{"formula": "TaNbNiRh", "sg": "P4mm", "xc": "r2SCAN", "mean Bader basin volume (Ta) [Å³]": 15.3, "mean Bader basin volume (Nb) [Å³]": 14.6, "mean Bader basin volume (Ni) [Å³]": 13.3, "mean Bader basin volume (Rh) [Å³]": 17.4}
{"formula": "Zn4TeSe3", "sg": "R3m", "case": "Se-site vacancy (V_Se), crystallographic site 3a located at 0, 0, 0.56", "xc": "r2SCAN+rVV10 with HSE06 band edges", "remark": "further charges may be stable", "transition level above valence band (+2/0) [eV]": 0.45, "transition level below conduction band (+2/0) [eV]": 1.07, "transition level above valence band (0/-2) [eV]": 1.26, "transition level below conduction band (0/-2) [eV]": 0.25}
{"formula": "RbCoF3", "sg": "Pm-3m", "experiment": "RbCoF3 (phase not stated): ordered moment = 3 μB (for Co, 4.2 K)", "xc": "HSE06+D3", "spin moment of Co [μB]": 2.65}
{"formula": "a-Si0.4N0.4O0.2", "case": "substitutional P impurity at the Si site (P_Si), mean of the individual site values", "xc": "HSE06", "remark": "this method missed its lab check in oxides; a learned potential made the glass", "vertical level above valence band (charge 0 to +1) [eV]": 0.94, "vertical level below conduction band (charge 0 to +1) [eV]": 3.75, "vertical level above valence band (charge 0 to -1) [eV]": 4.20, "vertical level below conduction band (charge 0 to -1) [eV]": 0.49, "vertical level above valence band (charge -1 to 0) [eV]": 1.05, "vertical level below conduction band (charge -1 to 0) [eV]": 3.64}
{"formula": "Ca4InO5", "sg": "I4/m", "xc": "r2SCAN", "remark": "has imaginary modes; may be too low, without LO-TO splitting", "highest phonon frequency [cm-1]": 475}
{"formula": "PbTe", "sg": "P6_3/mmc", "case": "+2.4% biaxial strain parallel to (11-20)", "xc": "GFN1-xTB (tight binding)", "energy relative to the unstrained cell [meV/atom]": 10.54, "mean in-plane stress, positive in tension [GPa]": 2.458}
{"formula": "Ba4YSbO8", "sg": "Cmmm", "xc": "r2SCAN", "formation energy [eV/atom]": -2.91}
{"formula": "SrCaMgP2", "sg": "Cmc2_1", "xc": "r2SCAN+rVV10", "rms displacement at 298 K (Mg, a) [Å]": 0.086, "rms displacement at 298 K (Mg, b) [Å]": 0.093, "rms displacement at 298 K (Mg, c) [Å]": 0.107, "rms displacement at 298 K (P, a) [Å]": 0.082, "rms displacement at 298 K (P, b) [Å]": 0.089, "rms displacement at 298 K (P, c) [Å]": 0.105}